First-principles data

monoclinic ordered TiGe0.25Si0.75 [P21/m], (100) facet
functional: r²SCAN
specific surface energy: 1.80 J/m^2